Calculated properties

Within r²SCAN+rVV10, Cd3MgO (Pm-3m, #221) is found to have an average volume per atom of 19.7 Å³/atom.

Within r²SCAN+U, NiAuO2 (P63/mmc, #194) is found to have a wavelength of the reflectance dip of 520 nm and a dip reflectivity R_dip of 14 %.

Within DFT-r2SCAN, YAu2Si2 (I4/mmm, #139) is found to have an EFG asymmetry parameter η at the Si site of 0.00.

MgSnP2 (I-42d, #122) was studied in r²SCAN + spin-orbit coupling, where its spin-orbit splitting energy Δ0 of the valence band equals 0.072 eV, its valence-band spin splitting Δv equals 0.00 meV and its conduction-band spin splitting equals 0.00 meV.

Hf2Fe3Ir (R-3m, #166) was studied in DFT-r2SCAN, where its rigidity modulus equals 95.3 GPa, its modulus of elasticity in tension equals 243 GPa, its transverse contraction ratio equals 0.27, its mass per unit volume equals 13.1 g/cm^3, its bulk modulus under hydrostatic loading equals 180 GPa and its universal anisotropy factor AU equals 0.27.

Within r²SCAN+U, Ba2LaFeO5 (P21/c, #14) is found to have a 3d orbital population per Fe atom (occupied states) of 5.8, a band center ε_3d − E_VBM of occupied Fe states of -4.77 eV, a 2p orbital population per O atom (occupied states) of 5.1 and a band center ε_2p − E_VBM of occupied O states of -1.65 eV.

SrCaCdGa (F-43m, #216) was studied in DFT-PBEsol, where its c44 equals 30.48 GPa, its free-carrier plasma energy averaged over all directions equals 4.978 eV, its ρ × λ (directional average) equals 13.38 10⁻¹⁶ Ω m², its Voigt-Reuss-Hill Poisson ratio ν_VRH equals 0.255, its polycrystalline longitudinal sound velocity equals 3.639 km/s and its transverse sound velocity vt of the polycrystalline aggregate equals 2.088 km/s.

Within HSE06 + spin-orbit coupling, electrons in Cd2SnO4 (Pbam) is found to have a Seebeck coefficient α for a doping density of 1e+18/cm³ at 900 K of -434 μV/K, a Seebeck coefficient α for a doping density of 1e+19/cm³ at 900 K of -242 μV/K and a Seebeck coefficient α for a doping density of 1e+20/cm³ at 900 K of -87 μV/K.

Mobile electrons in Mg2Ge3O8 (C2/m, #12) was studied in HSE06 + spin-orbit coupling, where its maximum power factor per unit relaxation time (PF/τ) at room temperature equals 2.5 ×10¹⁰ W/(m K² s), its maximum power factor per unit relaxation time (PF/τ) at 600 K equals 6.9 ×10¹⁰ W/(m K² s) and its maximum power factor per unit relaxation time (PF/τ) at 900 K equals 12 ×10¹⁰ W/(m K² s).

Within DFT-r2SCAN, MgZnO2 (P3m1) (at 600 K) is found to have a frequency at which the normalised accumulated lattice thermal conductivity reaches 50% of 117 1/cm and a frequency at which the normalised accumulated lattice thermal conductivity reaches 90% of 374 1/cm.

Within r²SCAN+U, tetragonal CuFe2O4 (I41/amd, #141) is found to have an average volume per atom of 10.6 Å³/atom.

Within DFT-PBEsol, MgIn2Ga (I-4m2, #119) is found to have a bulk modulus B of 48 GPa.

The 119Sn Mössbauer spectrum of YbPdSn (Pnma) was studied in DFT-r2SCAN, where its chemical isomer shift of tin relative to SnO2 or CaSnO3 equals 1.77 mm/s, its Mössbauer quadrupole splitting of tin equals -1.12 mm/s, its principal component of the electric field gradient at the tin site equals 13.5 ×10²¹ V/m² and its EFG asymmetry parameter η at the Sn site equals 0.20.

Within r²SCAN+U+rVV10, MgMnI4 (C2/m, #12) is found to have an energy above the hull (EAH) of 0.0 meV/atom, a mass per unit volume of 4.76 g/cm^3 and a formation energy with SOC of -1.017 eV/atom.

Ba4Zr3O10 (I4/mmm, #139) was studied in DFT-r2SCAN, where its average volume per atom equals 15.7 Å³/atom.

Within r²SCAN+rVV10, Y5GeSe5 (C2/m, #12) is found to have a theoretical band gap Eg of 0.00 eV.

YAgSn (P-6m2, #187) was studied in PET-OMAD-S (machine-learned potential), where its c44 equals 45.56 GPa, its frequency of the highest optical mode at Γ in the computed cell equals 175.9 1/cm, its Voigt-Reuss-Hill Poisson ratio ν_VRH equals 0.270, its polycrystalline longitudinal sound velocity equals 4.047 km/s, its transverse sound velocity vt of the polycrystalline aggregate equals 2.271 km/s and its elastic Debye temperature θD equals 264.8 K.

Within r²SCAN+D3(BJ), Ba2Sc2O5 (P4/mmm) is found to have a lowest q = 0 optical phonon frequency ν_opt (minus sign if imaginary) of 83.26 1/cm, an average high-frequency dielectric constant of 4.153 and a long-wavelength refractive index n∞ averaged over polarisation directions of 2.038.

Within r²SCAN+rVV10, the Sr8Sb5Br(001) surface (I-4, #82) (remark: may be polar) is found to have a γ_surf of 0.72 J/m2.

amorphous Al2O3-doped HfO2 (22.7 mol% Al2O3) was studied in DFT-r2SCAN (remark: a learned potential made the glass), where its ε(0) equals 15.632.

Within PBEsol+DMFT, Mg2NiGa3 (R-3m, #166) is found to have a maximum long-time d-shell magnetic moment in the paramagnetic phase of 0.053 μB, a maximum equal-time d-shell moment of 0.940 μB and a quasiparticle mass enhancement of 1.085.

Within DFT-r2SCAN, Ba2PdPaO6 (P4/mmm, #123) is found to have an average atomic basin volume of barium from Bader analysis of 23.3 Å³, an average atomic basin volume of palladium from Bader analysis of 12.2 Å³, an average atomic basin volume of protactinium from Bader analysis of 15.1 Å³ and an average atomic basin volume of oxygen from Bader analysis of 13.6 Å³.

Within r²SCAN+rVV10, amorphous Se69Sb31 is found to have an energy of formation of -0.116 eV/atom.

Ba2TaMoN5 (Cmc21, #36) (at 600 K) was studied in DFT-r2SCAN, where its median speed of heat-carrying phonons along the highest-κ direction equals 1.7 km/s and its median relaxation time τ of the heat carriers in the direction of maximum thermal conductivity equals 1.8 ps.

Within DFT-r2SCAN, amorphous ZrO2 with a crystalline W3Zr metal gate (remark: a learned potential made the glass; this method failed its lab check) is found to have a WF_eff of 3.581 eV.

Within HSE06 + spin-orbit coupling, In2Te2S (C2/m) is found to have a Seebeck coefficient S of the undoped material at 900 K of -510 μV/K.

Within r²SCAN+rVV10, Ac2SiI2 (R-3m) (at 600 K) is found to have a lattice thermal conductivity (kL) of 1.3 W/mK, an isotopically pure lattice thermal conductivity of 1.3 W/mK, a κL at 100 nm grain size of 1.0 W/mK, a thermal diffusivity of the lattice of 1.3 mm²/s, an isochoric heat capacity Cv of 1.00 MJ/(m³ K) and a heat-capacity-weighted anharmonic phonon linewidth as a percentage of frequency of 4.9.

Within DFT-HSE06, LiYH4 (P2/c, #13) is found to have a theoretical direct band gap of 3.23 eV and a theoretical fundamental gap including spin–orbit effects of 2.53 eV.

Within DFT-r2SCAN, Y2MgIr3Si4 (P-4m2, #115) is found to have a stiffness coefficient c11 of 217 GPa, a stiffness coefficient c12 of 104 GPa, a stiffness coefficient c13 of 129 GPa, a stiffness coefficient c33 of 240 GPa, a stiffness coefficient c44 of 68.4 GPa and a stiffness coefficient c66 of 38.8 GPa.

the HfTaFe4(10-10) surface (P-3m1, #164) was studied in r²SCAN+rVV10, where its γ_surf equals 2.99 J/m2.

Within rev-vdW-DF2, InGa5ScSb7 (R3m, #160) (remark: doubtful: it includes the strain energy of another functional's geometry) is found to have a ΔEf of -0.13 eV/atom.

YNi2Zn (Pmma, #51) was studied in DFT-r2SCAN, where its theoretical band gap Eg equals 0.00 eV.